{"formula": "Cs₃Pb₂PaTe₆", "sg": "C2/m, monoclinic", "xc": "r2SCAN+rVV10 shifted to the HSE06 gap", "n(589 nm, E ⊥ ab)": 2.72, "refractive index n along [010] at λ = 589 nm": 3.39, "refractive index at 589 nm for light polarized along a": 3.40}
{"formula": "CuIn₅Se₈", "sg": "P4̄2m, tetragonal", "case": "for T = 600 K", "xc": "r2SCAN+rVV10", "κph [W/m-K]": 1.5, "lattice thermal conductivity without isotope scattering [W/m-K]": 1.5, "lattice thermal conductivity including grain-boundary scattering (100 nm grains) [W/m-K]": 1.1, "lattice contribution to the thermal diffusivity [mm²/s]": 0.99, "volumetric heat capacity at constant volume [MJ/(m³ K)]": 1.49, "specific-heat-weighted anharmonic phonon linewidth in percent of frequency": 3.8}
{"formula": "Zn₂GeS₄", "sg": "I4̄2m, tetragonal", "case": "neutral missing Zn atom (VZn)", "xc": "r2SCAN", "ΔM_tot per vacancy [μ_B]": 2}
{"formula": "CaCo2SiP", "sg": "I4mm", "xc": "PBEsol", "remark": "without LO-TO splitting", "highest Γ-point phonon frequency [cm-1]": 393}
{"formula": "Na₂FeSe₂", "sg": "Ibam, orthorhombic", "xc": "r2SCAN + SOC", "MCA constant [MJ/m³]": 0.24, "magnetic anisotropy energy (MAE) [meV per magnetic atom]": 0.17}
{"formula": "CaS(100) on top of InAs(100)", "xc": "r2SCAN+rVV10 with HSE06 band edges", "valence band offset of the film with respect to the substrate [eV]": -1.42, "conduction band offset of the film with respect to the substrate [eV]": 1.68}
{"formula": "3R-CuRhO₂", "case": "F on the O site (FO)", "xc": "HSE06", "remark": "further charges may be stable", "(0/+) donor level above the valence band [eV]": 1.48, "(0/+) donor level below the conduction band [eV]": 0.77, "(−/0) acceptor level above the valence band [eV]": 1.75, "(−/0) acceptor level below the conduction band [eV]": 0.50}
{"formula": "C₁₅H₁₃F", "sg": "Cc, monoclinic", "xc": "r2SCAN+rVV10", "bulk modulus [GPa]": 12}
{"formula": "Pd5Cu2Ag5", "sg": "C2/m", "xc": "r2SCAN", "Pd–Cu nearest-neighbor distance [Å]": 2.71, "Pd–Ag nearest-neighbor distance [Å]": 2.74, "Cu–Ag nearest-neighbor distance [Å]": 2.77}
{"formula": "YAu₂Al₄", "sg": "Pnma, orthorhombic", "xc": "r2SCAN", "N(EF) including spin-orbit coupling [per eV per atom]": 0.23}
{"formula": "LiCaBi", "sg": "Pnma, orthorhombic", "case": "for T = 300 K", "xc": "r2SCAN+rVV10", "κ_lat (a axis) [W/m-K]": 3.7, "κ_lat (b axis) [W/m-K]": 3.6, "phonon thermal conductivity parallel to c [W/m-K]": 2.7}
{"formula": "Sr₄BiAs₂", "sg": "I4̄2d, tetragonal", "xc": "r2SCAN+rVV10", "bulk modulus [GPa]": 38}